First-principles data

RbRhF4 (C2/c, No. 15) / DFT-r2SCAN / average electron effective mass: 3.80 m_0
3C-carborundum, vacancy-assisted diffusion of substitutional bismuth on silicon sites, charge state 0, unpaired electrons: 1 / DFT-HSE06 (remark: The lowest form's or the saddle's largest moves, in the smaller cell and then in HSE06, add up to over 0.8 Å, so HSE06's value is less sure) / 3D migration barrier: 5.66 eV / peak energy of the highest guest-atom jump: 4.75 eV
Ca2Ni4SnSb3 (P-4m2, No. 115) / DFT-r2SCAN / volume per atom: 19.6 Å³ per atom
zinc hexafluorostannate (R-3, No. 148), (0001) face, half a plane of Zn termination above 3 F / DFT-r2SCAN / Zn surface-atom displacement along the outward normal, referenced to the slab center: -2.24 angstrom
Rb3AcBi2S6 (C2/m, No. 12) / r2SCAN+rVV10 / average QTAIM atomic volume of Rb: 28.1 Å3 / average QTAIM atomic volume of Bi: 22.7 Å3 / average QTAIM atomic volume of Ac: 25.0 Å3 / average QTAIM atomic volume of S: 33.6 Å3
gamma-In2S3 (P-3m1) / HSE06+D3 / calculated electronic band gap: 1.33 eV [experiment: In2S3 (γ, P-3m1): optical gap = 1.88 eV (300 K, As-doped, absorption)]
BaCaMgSbP (Cmc21, No. 36) / HSE06 + SOC / intrinsic Seebeck coefficient at 600 K: -305 μV K⁻¹ / intrinsic Seebeck coefficient at 900 K: -222 μV K⁻¹
Ag host with Pt solute at T = 450 K / DFT-r2SCAN / free energy of solute segregation to grain boundaries: -0.021 eV / minimum segregation energy: -0.030 eV / solute relaxation volume: -2.991 Å3
YZrC2 (P4/mmm, No. 123) / OFR2 / calculated electronic band gap: 0.00 eV
KRhTe2 (R3m), (11-20) surface, 6.1 Å film / DFT-HSE06 / calculated min. direct gap: 0.425 eV
film of hexagonal MoS2(0001) on tetragonal GeO2(110) / r2SCAN+rVV10 / W_sep: 0.36 J/m2 / shortest nearest-neighbor distance across the interface: 3.03 angstrom / interfacial dipole: -0.08 eV
amorphous Al86Ti14 oxide / r2SCAN+rVV10 (remark: a learned potential made the glass) / cv (harmonic, 100 K): 0.214 J/g·K / cv (harmonic, 150 K): 0.385 J/g·K / cv (harmonic, 200 K): 0.538 J/g·K / cv (harmonic, 250 K): 0.663 J/g·K / cv (harmonic, 300 K): 0.761 J/g·K / cv (harmonic, 400 K): 0.895 J/g·K
Sr3Ga2GeSi (Imm2) / DFT-r2SCAN / luminous transmittance T_lum for a 10 nm thin film: 28 % / spectral width of the indefinite-permittivity range: 0.49 eV / average interband dielectric loss factor ε″ over the 800–2500 nm band: 7.8
HfOsAs (P-62m, No. 189), (10-10) face, 5.6 Å film / DFT-r2SCAN / surface energy per unit area: 2.03 J/m2
BSe (R-3m) / DFT-HSE06 / calculated Eg^dir: 3.94 eV / calculated Eg (with SOC): 2.63 eV
Cu7Zn4Al (P-1, No. 2) / DFT-r2SCAN / average Cu Bader charge: -0.29 e / average Zn Bader charge: 0.12 e / average Al Bader charge: 1.51 e
MnFe2Pt2Ni5 (C2/m), neutral Pt vacancy, 30-atom cell, from the pure elements / r2SCAN+rVV10 (remark: doubtful: it includes the strain energy of another functional's geometry) / ΔEf: 2.23 eV
Mg2PdAl3 (P63/mmc, No. 194) / DFT-r2SCAN / real permittivity ε′ at 633 nm: -13 / absorptive part ε2 of the complex permittivity for 633 nm light: 33
NbSi (Pnma, No. 62) / DFT-r2SCAN / Nb 4d electron count per atom (filled states): 4.5 / band center ε_4d − EF of occupied Nb states: -3.02 eV / Si 3p electron count per atom (filled states): 2.7 / band center ε_3p − EF of occupied Si states: -4.64 eV
HfTi3C2N2 (Pmmm, No. 47), O_N (next to 2 Hf and 4 Ti), 25% O / DFT-PBEsol / density of states within about 0.4 eV of the Fermi energy: 0.284 states/eV per atom
Lu2SiO5 (P21/c), Al on Si's site / r2SCAN with HSE06 band edges (remark: further charges may be stable) / (-/0) charge transition level above the VBM: 1.49 eV / (-/0) charge transition level below the CBM: 4.86 eV
Ba2CdSe2F2 (P-4m2, No. 115) / TASK / calculated electronic band gap: 3.28 eV
Ag2In2GeSe6 (Cc, No. 9) / r2SCAN+rVV10 / E_hull: 7 meV/atom / cohesive energy: 3.35 eV/atom / ρ_calc: 5.75 g cm⁻³
Tl2InBr3 (R-3c, No. 167) / r2SCAN+rVV10 shifted to the HSE06 gap / calculated blueshift of the absorption onset from the bandgap: 0.20 eV / direct absorption onset at α = 10 μm⁻¹: 3.31 eV / coefficient of direct absorption for 589 nm light: 1.2 per μm / ideal solar cell efficiency η (thickness L = 0.5 μm, direct absorption): 19.4 %